When Cu2HgSnSe3Te (space group Cm) is calculated with vdW-DF3-opt1, the cell volume (Z = 2) is 413.4 Å³ and the volume per atom is 25.84 Å³.
When strontium carbonate (space group R3m) is calculated with PBE0-1/3, the cell volume (hexagonal axes) is 194.6 Å³ and the number of atoms in the cell is 15.
We ran r2SCAN+D4 on Tm3N2 (space group R-3m) and found that its cell volume (hexagonal axes) is 254.8 Å³ and its number of atoms in the cell is 15.
When PrPS (space group Pnma) is calculated with DFT-r2SCAN, the cell volume (Z = 8) is 543.4 Å³.
We ran DFT-r2SCAN on PaBO4 (space group I41/amd) and found that its cell volume (Z = 4) is 262.8 Å³ and its volume per atom is 10.95 Å³.
We ran PET-OMAD-S (machine-learned potential) on HfNb2WSi2 (space group Fmm2) and found that its cell volume is 384.4 Å³ and its number of formula units Z is 4.
When BaEu4Cd (space group P4/mmm) is calculated with PET-OMat-S (machine-learned potential), the cell volume (6 atoms) is 256.5 Å³.
We ran DFT-r2SCAN on Ag4Ga2Al (space group P-1) and found that its cell volume (7 atoms) is 117.4 Å³.
We ran EAM (force field) on iron palladium (space group R-3m) and found that its cell volume (hexagonal axes, Z = 3) is 79.69 Å³.
When FeCoNi2B2 (space group Fmm2) is calculated with SevenNet-l3i5 (machine-learned potential), the cell volume (Z = 4) is 212.1 Å³.
When Cs4SnPbCl12 (space group P4/mmm) is calculated with DFT-PBE, the cell volume is 626.8 Å³ and the number of atoms in the cell is 18.
When ordered W1.5Mo0.5Ru (space group P4/mmm) is calculated with DFT-PBEsol, the cell volume (6 atoms) is 89.91 Å³ and the volume per atom is 14.98 Å³.
We ran CHGNet 0.3.0 (machine-learned potential) on NiFe (space group C2/m) and found that its cell volume is 89.58 Å³ and its number of formula units Z is 4.
When Pt3Ge (space group C2/m) is calculated with MACE-MPA-0 (machine-learned potential), the cell volume is 248.9 Å³, the number of formula units Z is 4 and the volume per atom is 15.56 Å³.
When Sr3O2(O2) (space group Cm) is calculated with DFT-r2SCAN, the cell volume is 225.5 Å³ and the number of formula units Z is 2.
We ran r2SCAN+U+rVV10 on Ni5O8 (space group R-3m) and found that its cell volume (hexagonal axes) is 394.3 Å³ and its number of atoms in the cell is 39.
We ran DFT-PBEsol on HfTaNbWSi2 (space group Amm2) and found that its cell volume (24 atoms) is 382.9 Å³ and its volume per atom is 15.95 Å³.
We ran GFN1-xTB (tight binding) on InGa5P3As3 (space group Cm) and found that its cell volume (24 atoms) is 562.0 Å³ and its volume per atom is 23.42 Å³.
We ran DFT-PBEsol on Cd2Zn3S3Se2 (space group R3m) and found that its cell volume (hexagonal axes) is 677.2 Å³ and its number of formula units Z is 3.
We ran DFT-r2SCAN on w-boron nitride and found that its cell volume is 23.60 Å³ and its number of atoms in the cell is 4.
When Ca2TiMnO6 (space group P4/mmm) is calculated with DFT-PBEsol (remark: not the ground state), the cell volume is 108.3 Å³ and the number of atoms in the cell is 10.
When SrLa2Sc2O7 (space group I4/mmm) is calculated with DFT-HSE06, the cell volume (24 atoms) is 339.6 Å³.
We ran PET-MAD-S 1.6 (machine-learned potential) on HfMoN2 (space group P-6m2) and found that its cell volume is 42.41 Å³ and its number of atoms in the cell is 4.
We ran PET-OMat-S (machine-learned potential) on LiCaMg3B3N6 (space group R-3m) and found that its cell volume (hexagonal axes, 42 atoms) is 456.1 Å³.
We ran DFT-r2SCAN on MgSnPAs (space group R3m) and found that its cell volume (hexagonal axes, Z = 3) is 317.5 Å³ and its volume per atom is 26.46 Å³.
When Ca3GeO4Cl2 (space group Pnma) is calculated with DFT-r2SCAN, the cell volume is 688.0 Å³ and the number of formula units Z is 4.
When WCo5 (space group P-62m) is calculated with MACE-MPA-0 (machine-learned potential), the cell volume (Z = 1) is 68.37 Å³.
When SrZnSi2N4 (space group P-62c) is calculated with DFT-r2SCAN, the cell volume (Z = 2) is 212.6 Å³.
We ran PET-OMat-S+D3(BJ) (machine-learned potential) on Sc3AlN4 (space group Amm2) and found that its cell volume is 219.6 Å³, its number of formula units Z is 2 and its volume per atom is 13.73 Å³.
We ran DFT (LDA) on Al3As2Sb (space group P3m1) and found that its cell volume (Z = 1) is 145.7 Å³.
When AgCuIn2Te4 (space group I-4) is calculated with HSE06+D3, the cell volume (16 atoms) is 489.6 Å³.
When VFe2 (space group I4/mmm) is calculated with DFT-r2SCAN (remark: doubtful), the cell volume (Z = 2) is 73.60 Å³.